Calculated properties

## junction between MgS0.6875Se0.3125 and Al0.4375Ga0.5625As (substrate: Ge(110))
HSE06 + SOC results
VBO (MgS0.6875Se0.3125 relative to Al0.4375Ga0.5625As): -2.142 eV
computed band gap Eg of MgS0.6875Se0.3125: 3.992 eV
computed band gap Eg of Al0.4375Ga0.5625As: 1.923 eV

## MoWTe3Se [P3m1]
r²SCAN+rVV10 results
conduction-band effective mass: 0.46 m_0